Simulation summary

At the SevenNet-0+D3(BJ) (machine-learned potential) level, rhombohedral InAlO₃ (No. 160) shows a volume of the conventional unit cell (hexagonal axes, Z = 3) of 166.0 Å³.

At the DFT-PBE level, monoclinic SiGe₃O₈ (No. 5) shows a volume of the conventional unit cell of 373.5 Å³, a number of formula units Z of 2 and a volume per atom of 15.56 Å³.

At the DFT (r2SCAN) level, tetragonal CaZr₄Ir₅ (No. 123) shows a volume of the conventional unit cell of 184.6 Å³ and a number of formula units Z of 1.

According to DFT-PBEsol, hexagonal YHf₂B₆ (No. 191) has a volume of the conventional unit cell of 93.15 Å³ and a number of atoms in the cell of 9.

According to DFT (r2SCAN), orthorhombic MnAuGa (No. 71) has a volume of the conventional unit cell (Z = 4) of 195.2 Å³.

According to PET-OMAD-S (machine-learned potential), tetragonal BeMg₄Se₅ (No. 82) has a volume of the conventional unit cell of 479.9 Å³ and a number of formula units Z of 2.

According to SCAN+rVV10, tetragonal Ag₅Cu₃ (No. 107) has a volume of the conventional unit cell of 236.5 Å³, a number of formula units Z of 2 and a volume per atom of 14.78 Å³.

According to DFT (r2SCAN), tetragonal SrYMg₂ (No. 123) has a volume of the conventional unit cell (4 atoms) of 126.2 Å³.

According to r²SCAN0, NaLi(BF4)2 (Amm2) has a volume of the conventional unit cell of 259.9 Å³, a number of formula units Z of 2 and a volume per atom of 10.83 Å³.

According to r²SCAN+rVV10, Mg(OH)2·H2O (P1) has a volume of the conventional unit cell (16 atoms) of 125.9 Å³.

According to HISS, hexagonal LaSH (No. 187) has a volume of the conventional unit cell of 54.59 Å³ and a number of atoms in the cell of 3.

At the r²SCAN+rVV10 level, hexagonal MnTa₃S₆ (No. 182) shows a volume of the conventional unit cell (Z = 2) of 360.0 Å³.

At the DFT (r2SCAN) level, YFe6Ge6 (Cmcm) shows a volume of the conventional unit cell (Z = 4) of 742.0 Å³ and a volume per atom of 14.27 Å³.

According to DFT-PBE, hexagonal ordered ZnS₀.₅Se₀.₅ (No. 187) has a volume of the conventional unit cell (4 atoms) of 72.38 Å³.

According to vdW-DF-cx, InTe (P63/mmc) has a volume of the conventional unit cell of 284.8 Å³, a number of atoms in the cell of 8 and a volume per atom of 35.60 Å³.

According to DFT-PBEsol, orthorhombic HfNb₃O₈ (No. 71) has a volume of the conventional unit cell (Z = 2) of 284.4 Å³.

According to revPBE+D3, δ-erbium(III) sulfide (No. 11) has a volume of the conventional unit cell of 670.2 Å³, a number of atoms in the cell of 30 and a volume per atom of 22.34 Å³.

According to DFT (r2SCAN), orthorhombic In₂Al₃P₃S₃ (No. 25) has a volume of the conventional unit cell (11 atoms) of 255.7 Å³.

According to RPBE, Be5Zn (P6/mmm) has a volume of the conventional unit cell (Z = 1) of 58.03 Å³ and a volume per atom of 9.672 Å³.

At the vdW-DF2 level, orthorhombic Sr₂ZrSnO₆ (No. 53) shows a volume of the conventional unit cell (Z = 2) of 297.7 Å³.

At the DFT (r2SCAN) level, orthorhombic TaNi₂Pd (No. 59) shows a volume of the conventional unit cell (Z = 2) of 105.3 Å³ and a volume per atom of 13.16 Å³.

According to MACE-MPA-0 (machine-learned potential), tetragonal CrMn₂Si (No. 123) has a volume of the conventional unit cell (Z = 1) of 43.94 Å³ and a volume per atom of 10.99 Å³.

According to DFT (r2SCAN), monoclinic dicopper tin trisulfide (No. 8) has a volume of the conventional unit cell of 481.7 Å³ and a number of formula units Z of 4.

At the DFT (r2SCAN) level, KBF4 (F-43m) shows a volume of the conventional unit cell of 369.8 Å³ and a number of formula units Z of 4.

At the rSCAN level, orthorhombic VWGe₄ (No. 26) shows a volume of the conventional unit cell (12 atoms) of 184.4 Å³.

According to SOGGA, hexagonal W₂Ru₃Al₃ (No. 187) has a volume of the conventional unit cell of 113.5 Å³, a number of formula units Z of 1 and a volume per atom of 14.19 Å³.

At the DFT (LDA) level, α-quartz silica shows a volume of the conventional unit cell (Z = 3) of 105.7 Å³.

At the DFT (r2SCAN) level, monoclinic Ba₂LaTaO₆ (No. 12) shows a volume of the conventional unit cell (Z = 2) of 323.7 Å³ and a volume per atom of 16.19 Å³.

According to DFT (r2SCAN), monoclinic NaAsS₂ (No. 14) has a volume of the conventional unit cell (16 atoms) of 378.4 Å³ and a volume per atom of 23.65 Å³.

According to DFT (r2SCAN), hexagonal sodium peroxide (No. 194) has a volume of the conventional unit cell of 97.60 Å³ and a number of atoms in the cell of 8.

At the MS-PBEl level, trigonal RhAl₅ (No. 164) shows a volume of the conventional unit cell (Z = 1) of 94.43 Å³.

At the r²SCAN+U level, Zn2Mn2Nb2O9 (P-3c1) shows a volume of the conventional unit cell of 341.7 Å³ and a number of atoms in the cell of 30.